{"compound": "SnSi4Te4Se", "space_group": "R3m", "method": "vdW-DF-cx", "cell volume V (hexagonal axes) [Å³]": 747.6, "number of formula units Z": 3, "volume per atom [Å³]": 24.92}